GGA-PBEsol gives V$_{3}$WRu$_{2}$ (P4/mmm, #123) a softest optical mode frequency at q = 0 (negative if unstable) of 111.5 cm-1, a ρ$_{ph}$(300 K) in the ab plane of 55.12 uOhm cm, a phonon-limited resistivity along the c axis at 300 K of 58.05 uOhm cm, an EPC constant λ of 1.040 and a 300 K electron mean free path of 3.445 nm. r²SCAN predicts that In$_{3}$Ga$_{3}$Sb$_{2}$P$_{4}$ (Cm, #8) (ε$_{biax}$ = +0.8% in the (001) plane) has a softest optical mode frequency at q = 0 (negative if unstable) of 36.53 cm-1. PET-OMAD-S+D3(BJ) (machine-learned potential) predicts that BaSr$_{2}$CaSe$_{4}$ (P2/m, #10) (-2% [100] uniaxial strain) has a softest optical mode frequency at q = 0 (negative if unstable) of 58.23 cm-1. SevenNet-l3i5 (machine-learned potential) gives Heusler TiCo2Al (Fm-3m) (-1% uniaxial strain along [110]) a softest optical mode frequency at q = 0 (negative if unstable) of 148.9 cm-1. HSE gives MgGa$_{2}$GeN$_{4}$ (I$\bar{4}$2m, #121) (-1% [001] uniaxial strain) a softest optical mode frequency at q = 0 (negative if unstable) of 211.5 cm-1. GGA-PBEsol predicts that Pd4InGaAl4 intermetallic (C2/m, monoclinic) (-3% uniaxial strain along [001]) has a softest optical mode frequency at q = 0 (negative if unstable) of 58.19 cm-1. GGA-PBEsol predicts that TaNbN (P31m) has a softest optical mode frequency at q = 0 (negative if unstable) of 128.3 cm-1, a ρ$_{ph}$(300 K) in the ab plane of 35.64 uOhm cm, a phonon-limited resistivity along the c axis at 300 K of 21.56 uOhm cm, an EPC constant λ of 0.404 and a 300 K electron mean free path of 5.585 nm. GGA-PBEsol predicts that monoclinic gallium aluminum indium antimonide (GaAlIn2Sb4) (Cm, monoclinic) has a softest optical mode frequency at q = 0 (negative if unstable) of 33.59 cm-1.